When hexagonal indium(II) sulfide in P6_3/mmc is calculated with r2SCAN meta-GGA, the net moment is 0.00 μB/formula unit.

When wadsleyite-type dicobalt silicate is calculated with HSE06 hybrid DFT, the magnetic moment is 0.00 μB/formula unit.

When tetragonal ZnScN in I4/mmm is calculated with r2SCAN meta-GGA, the total spin moment is 0.00 μB/formula unit.

We ran HSE06 hybrid DFT on tetragonal Cs2RuClBr5 in I4mm (remark: other calculations of this phase find no net moment) and found that its net magnetic moment is 2.00 μB per formula unit.

We ran HSE06+D3 on hexagonal CdHSBr in P6_3mc and found that its magnetic moment is 0.00 μB per formula unit.

When Na4Bi3 in Immm is calculated with vdW-DF3-opt2, the net magnetic moment is 0.00 μB per formula unit.

When ScFe2C2 in Fddd is calculated with r2SCAN meta-GGA, the net magnetic moment is 0.49 μB/formula unit.

We ran PBE+U on orthorhombic EuRe4Ge2 in Pnnm (remark: another spin order may be lower) and found that its magnetic moment is 6.88 μB per formula unit.

We ran r2SCAN+rVV10 on rhombohedral YAc3Te6 in R-3c and found that its net magnetic moment is 0.00 μB per formula unit.

When monoclinic MnPdPt2Ni2 in P2/m is calculated with TM, the M_tot is 0.00 μB per formula unit.

When CsCl-type CeHg is calculated with r2SCAN meta-GGA, the magnetic moment per formula unit is 0.00 μB.

We ran GGA-PBEsol on monoclinic Gd2AgPtAl8Ge4 in C2/m (remark: another spin order may be lower) and found that its total magnetic moment is 14.00 μB per formula unit.

We ran r2SCAN+rVV10 on CdBe2Se3 in Fdd2 and found that its magnetic moment is 0.00 μB/formula unit.

We ran r2SCAN meta-GGA on monoclinic K4Na5Lu9O18 in C2/m and found that its net magnetic moment is 0.00 μB/formula unit.

When orthorhombic ZnGa2GeO6 in Pna2_1 is calculated with r2SCAN meta-GGA, the magnetic moment is 0.00 μB per formula unit.

We ran r2SCAN+rVV10 on Co2Te2BrCl in Pmm2 and found that its total magnetic moment is 0.00 μB per formula unit.

We ran HSE06 hybrid DFT on Li2SiTe3 in Cmc21 and found that its total magnetic moment is 0.00 μB per formula unit.

When orthorhombic RhPt4Al3 in Pbam is calculated with GGA-PBE, the magnetic moment is 0.00 μB per formula unit.

When monoclinic HfFe3Ag2As4 in Pm is calculated with r2SCAN+rVV10, the total magnetic moment is 0.03 μB per formula unit.

We ran r2SCAN meta-GGA on rhombohedral CaPd3PbS2 in R-3m and found that its total magnetic moment is 0.00 μB/formula unit.

We ran r2SCAN meta-GGA on orthorhombic CaPbTi2O6 in Pmc2_1 and found that its net moment is 0.00 μB/formula unit.

When trigonal ScInTe3 in P3m1 is calculated with r2SCAN+rVV10, the total spin moment is 0.00 μB/formula unit.

We ran BEEF-vdW on orthorhombic Pt3InSn5 in Imm2 and found that its total magnetic moment per formula unit is 0.00 μB.

When LaMg2Ir3 in P6/mmm is calculated with GGA-PBE, the total magnetic moment per formula unit is 0.00 μ_B.